Computed values

With rev-vdW-DF2, we obtain for rhombohedral Ge2 Te3 (space group R-3m, No. 166) a monolayer ionization potential of 5.10 eV, a vacuum level difference across the freestanding monolayer of 0.00 eV, a calculated band gap shift of the free-standing single layer relative to the bulk of 0.00 eV and a net magnetic moment per unit area of a freestanding monolayer of 0 μB per nm².